DFT results

Sr(OH)2 in Pnma, (100) surface, ending in H over H and O, from the bulk band edges
functional: DFT-HSE06
surface ionization potential (IP): 5.98 eV